First-principles data

Q: What does DFT (r2SCAN) give for Ho6Zn23 (Fm-3m)?
A: The mean Bader basin volume (Ho) is 18.4 Å³ and the mean Bader basin volume (Zn) is 16.3 Å³.